First-principles data

r2SCAN+D4 gives cubic SiC2N4 (No. 224) (remark: without LO-TO splitting) a top optical phonon of 2466 cm-1.
r2SCAN with HSE06 band edges predicts that the Va_V defect in tetragonal zircon bismuth orthovanadate (No. 141) (in the growth regime where the defect forms most readily) has a formation energy with Fermi level at valence band top (charge 0) of 5.08 eV, a formation energy with Fermi level at valence band top (charge -1) of 6.92 eV, a formation energy with Fermi level at valence band top (charge -4) of 11.85 eV and a formation energy with Fermi level at valence band top (charge -5) of 12.43 eV.